r²SCAN run on tetragonal Mg3ZnAl12 [P4/mmm] finished: mean Bader charge on magnesium atoms = 1.55 e, mean Bader charge on zinc atoms = -0.50 e, mean Bader charge on aluminum atoms = -0.35 e
r²SCAN run on AgCr4SnSe8 [F-43m] finished: Ag 4d projected DOS at the Fermi level (states/eV per Ag atom) = 0.021, Cr 3d projected DOS at the Fermi level (states/eV per Cr atom) = 0.34, Sn 5s projected DOS at the Fermi level (states/eV per Sn atom) = 0.53, Sn 5p projected DOS at the Fermi level (states/eV per Sn atom) = 0.075, Se 4p projected DOS at the Fermi level (states/eV per Se atom) = 0.17
r2SCAN shifted to the HSE06 gap run on monoclinic Bi3In5S12 [C2/m] finished: theoretical E_onset − Eg = 0.31 eV, E_onset (direct absorption, α = 10/μm) = 2.84 eV, absorption coefficient at 589 nm from direct transitions = 0.00 per μm, limiting efficiency of a 0.5-micrometre-thick solar cell based on the direct absorption spectrum = 14.1 %
r²SCAN run on Ba2Au [P-3m1], +4.5% shear strain between [11-20] and [0001] finished: mean nearest-neighbour distance = 3.258 Å, smallest first-neighbour distance of gold = 3.258 Å, longest center-to-vertex distance in the Au coordination polyhedron = 3.279 Å
r²SCAN run on Ca6AlSi2 [Immm] finished: number of electrons per f.u. not assigned to any atom = 0.56
PBE0 run on α-quartz SiO2 [P3221], B on Si's site next to interstitial Cu finished: (0/+) charge transition level above the VBM = 3.08 eV
GGA-PBEsol run on orthorhombic TaNbCr2Mo2 [Imm2] finished: mean atomic volume = 15.1 Å³/atom
r²SCAN run on YCu2Ge2 [I4/mmm] finished: thermal expansion coefficient along the a axis at 300 K = 18.2 ×10⁻⁶ K⁻¹, coefficient of linear thermal expansion (CLTE) parallel to b at 300 K = 18.2 ×10⁻⁶ K⁻¹, lattice thermal expansion coefficient (1/c)(dc/dT) at 300 K = 6.4 ×10⁻⁶ K⁻¹
r2SCAN+rVV10 run on triclinic Gd10C4Cl17 [P-1] finished: C44 = 9.3 GPa, C55 = 12.9 GPa, C66 = 11.9 GPa, C14 = 0.5 GPa, C15 = 0.1 GPa, C16 = -3.2 GPa
r²SCAN run on V12RuGe3 [Pmmm] finished: unscreened Drude ħω_p = 2.29 eV, minimum Drude plasma frequency over polarization directions = 2.11 eV, lowest plasmon energy ħω_pl = 20.51 eV, localised surface plasmon Q factor (−ε1/ε2) for 633 nm light = 0.19, total solar absorptance of an opaque surface = 35 %, daylight transmittance of a 10 nm film = 15 %
r²SCAN run on wurtzite AlAs finished: maximum e33 over all directions = 0.02 C/m², highest longitudinal piezoelectric charge constant d = 0.2 pC/N, max. piezo charge constant d (shear mode) = 0.4 pC/N, hydrostatic charge coefficient dh (absolute value) = 0.2 pC/N, longitudinal g_max = 2.1 mV m/N, largest electromechanical coupling k_t² = 0.0 %
r2SCAN+U run on trigonal K3FeAs2O6 [P-3m1] finished: energy above the convex hull = 32 meV per atom, ρ_calc = 3.71 g/cm³
GGA-PBEsol run on hexagonal HfZrCTe [P6_3mc] finished: min. optical phonon freq. at Γ (imag. as negative) = 75.40 cm^-1, ρph(300 K) in the ab plane = 12.91 μΩ cm, phonon-induced electrical resistivity in the c direction at 300 K = 17.63 μΩ cm, electron-phonon coupling strength λ = 0.159, electron MFP at 300 K = 19.53 nm
r²SCAN run on orthorhombic SnGe2O4 [Pmc2_1] finished: mean atomic volume = 13.8 Å³/atom
HSE run on monoclinic Mn3Sb(PO4)4 [Cm] finished: size of the largest magnetic moment inside any manganese atomic sphere = 3.98 Bohr magnetons
r²SCAN run on triclinic Al7RhTi8N16 [P-1] finished: ρ_calc = 5.16 g/cm³, energy relative to the most stable decomposition products = 274 meV per atom, cohesive energy of the solid = 5.96 eV/atom, D(EF) = 0.40 per eV per atom